First-principles data

Calculations on NiSc2B4O10 (P21/c) with r2SCAN+U yield an electron mass (at 26° from [101]) of 5.3 m_e, an electron mass (at 13° from [10−1]) of 14 m_e and an electron mass (along b) of 21 m_e.
Calculations on ZnGaAsS (R3m) with r²SCAN yield an electron mass (in the ab plane) of 0.14 m_e and an electron mass (along c) of 0.14 m_e.
Calculations on C17H26N2O9 (P1) with r2SCAN+rVV10 yield an electron mass (at 4° from the normal to the ac plane) of 8.8 m_e, an electron mass (at 6° from the normal to the ab plane) of 14 m_e and an electron mass (along a) of 38 m_e.
With r²SCAN, we obtain for Sr2Mg2P3 (C2/m) an electron mass (along b) of 0.36 m_e, an electron mass (at 12° from the normal to the bc plane) of 0.63 m_e and an electron mass (at 12° from c) of 4.1 m_e.
With r2SCAN+rVV10, we obtain for C6H14N8NiO2 (P21/c) an electron mass (at 33° from the normal to the bc plane) of 1.1 m_e, an electron mass (along b) of 3.5 m_e and an electron mass (at 14° from [10−1]) of 4.4 m_e.
With r2SCAN+rVV10, we obtain for Rb2Ga2As2O (C2/m) an electron mass (along b) of 0.12 m_e, an electron mass (at 2° from a) of 0.70 m_e and an electron mass (at 2° from the normal to the ab plane) of 2.0 m_e.
With r²SCAN, we obtain for KScMo2O8 (potassium scandium double molybdate) (P-3m1) an electron mass (in the ab plane) of 1.0 m_e and an electron mass (along c) of 5.7 m_e.
With r²SCAN, we obtain for Li2Cu2TiS4 (I-42m) an electron mass (in the ab plane) of 1.9 m_e and an electron mass (along c) of 9.1 m_e.